Simulation summary

[r2SCAN+rVV10] monoclinic C₁₂H₁₀N₄O₂ (No. 14): volume per atom = 8.8 Å³ per atom
[SevenNet-l3i5 (machine-learned potential)] trigonal Cu₂GaScO₄ (No. 164): min. optical phonon freq. at Γ (imag. as negative) = 53.07 1/cm
[r2SCAN] vaterite-type LuBO₃ (No. 15): optical dielectric constant calculated with r2SCAN = 3.38
[r2SCAN] tetragonal Sr₂Au₄Zn₃Ge (No. 115): Ge 4p orbital occupancy per atom = 3.5, occupied Ge 4p band center relative to the Fermi level = -3.06 eV